CuAl$_2$PN$_4$ (I$\bar{4}$) | r2SCAN+rVV10 | cell volume V: 157.9 Å³ | number of atoms in the cell: 16 | volume per atom: 9.870 Å³
La3ZnCd2 (P4/mmm) | LDA | cell volume V: 162.4 Å³ | number of formula units Z: 1
HfVO4 (P-4m2) | MACE-MPA-0 (machine-learned potential) | cell volume V (6 atoms): 62.99 Å³
Rb$_2$Pb$_4$O$_7$ (P$\bar{1}$) | HSE06 | cell volume V (26 atoms): 502.8 Å³
VSe (Fm$\bar{3}$m) | PBEsol (remark: not the ground state) | cell volume V: 140.9 Å³ | number of formula units Z: 4
Cd$_2$Zn$_4$S$_2$Te$_3$Se (Cm) | vdW-DF-C09 | cell volume V (24 atoms): 636.7 Å³
Al4PSb3 (Cm) | PBEsol | cell volume V: 429.8 Å³ | number of formula units Z: 2
Sc$_3$Ni$_2$Zn (P4/mmm) | HSE06 | cell volume V: 100.1 Å³ | number of atoms in the cell: 6
MgCuTeF (P4/nmm) | PET-MAD-S 1.6 (machine-learned potential) | cell volume V (Z = 2): 134.2 Å³ | volume per atom: 16.77 Å³
Ru$_2$RhAl$_3$ (P4/mmm) | PET-OMat-S (machine-learned potential) | cell volume V (Z = 1): 81.23 Å³
Cu3NiSe4 (I-42m) | r2SCAN | cell volume V (Z = 2): 318.9 Å³
ScIBr$_3$ (P$\bar{1}$) | r2SCAN+rVV10 | cell volume V: 377.4 Å³ | number of atoms in the cell: 10
CsMgFeP2 (P21/c) | r2SCAN+rVV10 | cell volume V: 496.6 Å³ | number of atoms in the cell: 20
TaMoCSi (R3m) | SevenNet-l3i5 (machine-learned potential) | cell volume V (hexagonal axes): 162.1 Å³ | number of atoms in the cell: 12
Mn$_8$Co (I4/mmm) | MACE-MPA-0 (machine-learned potential) (remark: not the ground state) | cell volume V (18 atoms): 199.6 Å³
Mo$_3$S$_3$Cl (R$\bar{3}$) | r2SCAN | cell volume V (hexagonal axes, 42 atoms): 823.2 Å³
Rb$_3$KCu$_2$As$_2$ (Pm) | r2SCAN | cell volume V: 242.4 Å³ | number of formula units Z: 1
Zr$_2$WN$_3$ (Immm) | MACE-MPA-0 (machine-learned potential) | cell volume V: 138.2 Å³ | number of atoms in the cell: 12
In$_3$GaAs$_3$Bi (P4/mmm) | BEEF-vdW | cell volume V: 209.4 Å³ | number of formula units Z: 1
TiNi2Si3 (R3m) | PBEsol | cell volume V (hexagonal axes, Z = 3): 243.8 Å³
MgHfO$_3$ (R$\bar{3}$) | r2SCAN | cell volume V (hexagonal axes, 30 atoms): 342.6 Å³ | volume per atom: 11.42 Å³
Ta2Ru (I4/mcm) | PET-OMat-S (machine-learned potential) | cell volume V (12 atoms): 208.7 Å³
V$_2$O$_3$ (R$\bar{3}$m) | PET-MAD-S 1.6 (machine-learned potential) | cell volume V (hexagonal axes): 275.9 Å³ | number of formula units Z: 3 | volume per atom: 18.39 Å³
TlGaGeSiO$_6$ (I4$_1$/a) | r2SCAN | cell volume V (160 atoms): 2525 Å³ | volume per atom: 15.78 Å³
Li2HgGeTe4 (Pm) | r2SCAN | cell volume V: 257.7 Å³ | number of atoms in the cell: 8
SrCaCl$_2$Br$_2$ (P$\bar{1}$) | optB88-vdW | cell volume V: 362.6 Å³ | number of atoms in the cell: 12
Ta$_5$W$_3$ (Cmmm) | EAM (force field) | cell volume V: 273.0 Å³ | number of atoms in the cell: 16
InGaS$_3$ (Cmc2$_1$) | r2SCAN+D3(BJ) | cell volume V: 445.3 Å³ | number of atoms in the cell: 20
sudovikovite (PtSe$_2$) | LDA | cell volume V (3 atoms): 59.28 Å³
Sn5Te6 (C2/m) | r2SCAN | cell volume V: 725.6 Å³ | number of formula units Z: 2
Mg$_2$Sn$_3$S$_4$Se (Imm2) | PBEsol | cell volume V: 440.4 Å³ | number of formula units Z: 2
BeTl$_2$GeSb$_4$ (I$\bar{4}$) | r2SCAN | cell volume V (16 atoms): 492.2 Å³ | volume per atom: 30.76 Å³